DFT results

hexagonal NaSrPtH3 [P6_3/mmc] was studied in HSE06, where its cell volume (Z = 2) equals 180.0 Å³.
Within PET-OMAD-S (machine-learned potential), monoclinic PbZnSe2 [Cm] is found to have a unit cell volume (16 atoms) of 449.2 Å³.
Within r2SCAN, tetragonal Ti4Pt5Al [P4/mmm] is found to have a cell volume V (10 atoms) of 155.3 Å³ and a volume per atom of 15.53 Å³.
tetragonal FeAl [P4/mmm] was studied in r2SCAN, where its cell volume V (Z = 1) equals 25.26 Å³.
cotunnite-type BaH2 was studied in revTPSS, where its conventional cell volume (12 atoms) equals 218.5 Å³.
Within r2SCAN, hexagonal Mg14NiBi [P-6m2] is found to have a volume of the unit cell of 345.8 Å³ and a number of formula units Z of 1.
Within r2SCAN, monoclinic KNa2TlBr4 [P2/m] is found to have a volume of the unit cell (Z = 1) of 250.3 Å³.
RbLiBr2 [Immm] was studied in PBEsol+D3, where its unit cell volume equals 487.0 Å³, its number of formula units Z equals 4 and its volume per atom equals 30.44 Å³.
tetragonal Cs2SnCl4IBr [I4mm] was studied in HSE06, where its volume of the conventional unit cell equals 667.3 Å³ and its number of atoms in the cell equals 18.
Within SCAN+rVV10, trigonal Mg5ZnSe2Te4 [P3m1] is found to have a cell volume (Z = 1) of 357.6 Å³ and a volume per atom of 29.80 Å³.
Within HISS, monoclinic SrPb5Si2Cl4 [C2/m] is found to have a unit cell volume (24 atoms) of 754.6 Å³.
trigonal HfSnSe2Te2 [P-3m1] was studied in rev-vdW-DF2, where its unit cell volume (Z = 1) equals 173.4 Å³ and its volume per atom equals 28.91 Å³.
Within optPBE-vdW, VRhZn [P4/nmm] is found to have a cell volume (6 atoms) of 83.63 Å³.
orthorhombic Ba2La2Co4O11 [Pmmm] was studied in r2SCAN+U, where its cell volume V (19 atoms) equals 242.4 Å³.
O3-NaScO2 was studied in rev-vdW-DF2, where its unit cell volume (hexagonal axes, Z = 3) equals 140.5 Å³.
CuAgSiSe3 [P21] was studied in B3LYP, where its volume of the unit cell equals 291.4 Å³, its number of formula units Z equals 2 and its volume per atom equals 24.28 Å³.
monoclinic NiP2 [C2/c] was studied in HSEsol, where its cell volume V equals 170.8 Å³ and its number of formula units Z equals 4.
monoclinic Hf4PtSi5 [P2_1/m] was studied in r2SCAN, where its unit cell volume equals 1324 Å³ and its number of atoms in the cell equals 80.
monoclinic GaBAl2N2P2 [Pm] was studied in PBEsol, where its volume of the unit cell equals 105.7 Å³ and its number of formula units Z equals 1.
Within r2SCAN+D4, L12-ordered Fe3Pt is found to have a unit-cell volume (Z = 1) of 52.16 Å³.
Within PBE, rhombohedral TiNbCN [R3m] is found to have a unit cell volume (hexagonal axes) of 125.9 Å³ and a number of formula units Z of 3.
Within PBE, cubic In [Im-3m] is found to have a conventional cell volume (2 atoms) of 55.29 Å³.
Within r2SCAN, monoclinic FeAuSi2 [Cc] is found to have a unit cell volume of 1315 Å³, a number of atoms in the cell of 96 and a volume per atom of 13.70 Å³.
rhombohedral AsFeO3 [R3m] was studied in PBE, where its cell volume (hexagonal axes) equals 201.1 Å³ and its number of atoms in the cell equals 15.